crystal & symmetry & system & method & remark & result \\
\hline
SnP2N4 & Cmm2 & (110) slab, half a plane of Sn2N4 termination above 2 P, from the bulk band edges & HSE06 & - & CBM depth below vacuum 2.30 eV \\
Na4PbS4 (sodium lead sulfide) & P-421c & - & r2SCAN & - & m*_DOS (electrons) 0.60 m₀; Nc at room temperature 1.2e+19 cm^-3; energy of the next conduction band above the lowest one 0.02 eV; mh* 1.6 m₀; hole DOS effective mass 2.8 m₀; Nv at room temperature 1.2e+20 cm^-3 \\
Ti-Nb-Zn compound Ti5NbZn2 & I4/mmm & - & r2SCAN & - & heat of formation -0.08 eV per atom \\
ScHf4N5 & R-3m & (0001) surface, ending in half a plane of Sc over N & r2SCAN & - & work function φ 3.64 eV \\
MnTaO4 & C2/m & - & r2SCAN+U & - & computed logarithmic volume derivative of the minimum direct bandgap -0.50 eV; logarithmic derivative of the magnetic moment with respect to volume 0.25; inverse volume compressibility 172 GPa \\
Y2AsS & R-3m & - & PBEsol & - & resistivity of a square wire of width 8 nm at room temperature 37.4 μΩ-cm \\
LiLa2AuO2Se2 & P-4m2 & +2.4% (001) biaxial strain, out-of-plane dimension fixed & PBEsol & - & lowest zone-center optical phonon frequency (negative if imaginary) 26.95 cm⁻¹ \\
LiV2O5 (lithium vanadium oxide) & Pmn21 & - & r2SCAN+U & - & heat of formation -2.41 eV per atom \\
CsHoCoSe3 (cesium holmium cobalt selenide) & Cmcm & T/K = 600 & r2SCAN+rVV10 & - & median heat-carrier MFP 6.8 nm; median speed of heat-carrying phonons 1.5 km s⁻¹; τ_median of heat-conducting phonons 4.7 ps \\
Sc-Rh-Pt compound Sc2RhPt & P4/mmm & - & r2SCAN & - & interband imaginary permittivity ε″ at 3 eV 5.5; interband imaginary permittivity ε″ at 5 eV 14 \\
GeIrSe & P21 & As on Se's site, site 2a at 0.15 0.75 0.62 & r2SCAN with HSE06 band edges & - & ε(1−/0) − Ev 0.01 eV; Ec − ε(1−/0) 1.34 eV \\
Cs2NaAlH6 (cesium sodium aluminum hydride) & R-3m & - & r2SCAN & - & E above hull 0.0 meV per atom; cohesion energy 2.34 eV per atom; density ρ 3.29 g/cm^3 \\
HgPd3O6 (mercury palladium oxide) & Cmmm & - & r2SCAN & - & average net Bader charge per Hg atom 1.12 e; average net Bader charge per Pd atom 1.33 e; average net Bader charge per O atom -0.85 e \\
Ga-1212 (Sr2YCu2GaO7) & - & - & r2SCAN & - & elastic stiffness constant C11 186 GPa; elastic stiffness constant C12 74.6 GPa; elastic stiffness constant C13 69.0 GPa; elastic stiffness constant C22 239 GPa; elastic stiffness constant C23 86.9 GPa; elastic stiffness constant C33 265 GPa \\
Ni3GeS4 & C2 & - & r2SCAN & - & bulk modulus B 83 GPa \\
Mg2TiO4 & P4122 & Ti vacancy & r2SCAN with HSE06 band edges & further charges may be stable & 300 K emission peak width (FWHM) for capture of a CBM electron by the -2 charge state 0.56 eV \\
monolayer HfS2 on Nb2CS2 & - & - & r2SCAN+rVV10 with HSE06 band edges & this method failed a lab check: a barrier's change between two contacts, against spectra & electron barrier height 0.786 eV; hole barrier height 1.267 eV \\
ZnBeSe2 (zinc beryllium selenide) & Pmn21 & T/K = 600 & r2SCAN & - & wavenumber below which modes carry 50% of the heat in a polycrystal with 100 nm grains 67 cm⁻¹; wavenumber below which modes carry 90% of the heat in a polycrystal with 100 nm grains 156 cm⁻¹ \\
La2LiCuSi2 (lanthanum lithium copper silicide) & P-6m2 & - & LDA & - & N(E) within ~0.2 eV of EF 0.228 states/eV per atom \\
ordered AlP0.8As0.2 & I-4m2 & -1.2% uniaxial strain parallel to [100] & HSE06 & - & computed band gap Eg 2.08 eV \\
ordered ZrCuGe0.5Si0.5As & P-4m2 & - & r2SCAN & - & 4p-projected electron count per Ge site in the occupied bands 2.8; normalized first moment of the occupied Ge 4p projected density of states about EF -3.80 eV; 3p-projected electron count per Si site in the occupied bands 2.7; normalized first moment of the occupied Si 3p projected density of states about EF -3.71 eV; 4s-projected electron count per As site in the occupied bands 1.6; normalized first moment of the occupied As 4s projected density of states about EF -12.26 eV \\
Zr2Ni2InSb (zirconium nickel indium antimonide) & I-42d & electron transport & HSE06 + SOC & - & absolute Seebeck coefficient S(T = 600 K) at doping level N = 1e+18 cm⁻³ -441 uV/K; absolute Seebeck coefficient S(T = 600 K) at doping level N = 1e+19 cm⁻³ -415 uV/K; absolute Seebeck coefficient S(T = 600 K) at doping level N = 1e+20 cm⁻³ -226 uV/K; absolute Seebeck coefficient S(T = 600 K) at doping level N = 1e+21 cm⁻³ -72 uV/K \\
ZnAg2SiS4 & Pmn21 & - & r2SCAN & - & static relative permittivity 8.5 \\
cubic Ir(110)/cubic GaP(110) & - & - & r2SCAN+rVV10 & - & shortest film–substrate distance 2.20 Å; dipole potential step across the interface 0.42 eV \\